- ordered ScMg0.5Zn0.5Pt2 (R-3m): DFT (r2SCAN) cell volume per atom 16.2 Å³/atom
- ordered Mg0.4Cd0.6Te0.2S0.8 (I-4m2), aluminum replacing magnesium (Al_Mg), Δμ at the growth limit of lowest defect ΔHf: r²SCAN+rVV10 with HSE06 band edges defect formation energy E^f for a mid-gap Fermi level -0.06 eV
- CaY5 (Cm): DFT (r2SCAN) elastic tensor component C46 0.5 GPa
- LiBaVF6 (C2): r²SCAN + SOC μ₀M_spin 0.17 T
- RbCaCdF6 (Imma): DFT (r2SCAN) Bader volume averaged over Rb sites 27.1 Å³, Bader volume averaged over Ca sites 12.0 Å³, Bader volume averaged over Cd sites 13.4 Å³, Bader volume averaged over F sites 16.3 Å³
- RbCuMgS2 (Cmme): DFT (r2SCAN) cell volume per atom 24.3 Å³/atom
- SrCuMnTe3(010) (P2_1/m), d_slab = 6.2 Å: MACE-MPA-0 (machine-learned potential) surface formation energy 0.36 J m⁻²
- amorphous ZrO2, C on Zr's site, mean over sites: hybrid DFT (HSE06) (remark: this method failed its lab check; a learned potential made the glass) E(0/-2) - E_VBM 4.25 eV, E_CBM - E(0/-2) 0.96 eV
- CaSn3O(PO4)3 (P2_1/m): DFT (r2SCAN) Bader volume averaged over Ca sites 13.4 Å³, Bader volume averaged over Sn sites 16.0 Å³, Bader volume averaged over P sites 2.9 Å³, Bader volume averaged over O sites 16.2 Å³
- Si, S_i migration, neutral charge state: hybrid DFT (HSE06) migration barrier for 3D diffusion 1.59 eV
- RbMgMnTe3 (P2_1/m): r²SCAN+rVV10 heat of formation -0.86 eV/atom
- Sr5B2C4 (P4/m): r²SCAN+rVV10 magnetization M 0.02 μB/atom
- LaRuC2 (Amm2): PET-OMAD-S (machine-learned potential) lowest ω_opt(Γ) (< 0 if imaginary) 112.2 cm-1
- H3PO4 (P21/c): HSEsol calculated bandgap energy 7.94 eV
- Sn5Si2C (P3m1), 8 GPa: DFT (r2SCAN) unit-cell parameter a 4.005 Å, c-axis lattice parameter 13.55 Å, ρ 5.839 g cm⁻³, mean NN distance 2.342 Å, shortest C–neighbor distance in the first coordination shell 1.871 Å, longest C bond length in the first coordination shell 1.871 Å
- YAgW2O8 (P2/c): DFT (r2SCAN) me*[010] 1.8 mₑ, electron effective mass along a direction 3° from [001] 2.4 mₑ, conduction-band effective mass 3° off the bc-plane normal 4.9 mₑ
- Na4CoTeO6 (P2/c): r²SCAN+U depth of the other spin channel's band edge below the valence band maximum 0.04 eV, width of the fully spin-polarized energy window above the CBM 0.07 eV
- MgPSeS2 (C2/m), nitrogen replacing sulfur (N_S): DD-RSH-CAM (remark: further charges may be stable) E(+1/-1) - E_VBM 1.27 eV, E_CBM - E(+1/-1) 2.81 eV
- NpPuBr5 (P21/m): r²SCAN+rVV10 magnetization M 1.43 μB/atom
- C9H5N3S (P-1): r²SCAN+rVV10 elastic tensor component C44 10.4 GPa, elastic tensor component C55 6.2 GPa, elastic tensor component C66 4.5 GPa, elastic tensor component C14 3.2 GPa, elastic tensor component C15 -0.4 GPa, elastic tensor component C16 0.3 GPa
- ZnMn11O16 (C222): r²SCAN+U electron DOS effective mass 2.4 mₑ, 300 K effective density of conduction-band states NC 9.2e+19 cm⁻³, energy of the next same-spin conduction band above the lowest conduction band 0.05 eV, absolute energy difference between the majority- and minority-spin conduction band edges 0.00 eV, hole effective mass mh* 3.5 mₑ, m*_DOS,h 5.0 mₑ
- Li3YNp2Se6 (C2/m): DFT (r2SCAN) μ_Np 3.71 μ_B
- K2NaGaP2 (Ibam): r²SCAN+rVV10 constant-volume specific heat capacity at 298 K 0.603 kJ/(kg K)
- ordered Mg0.5Zn0.5Se0.5Te0.5 (R3m), +0.8% equibiaxial strain in (0001): DFT (PBEsol) lowest ω_opt(Γ) (< 0 if imaginary) 47.30 cm-1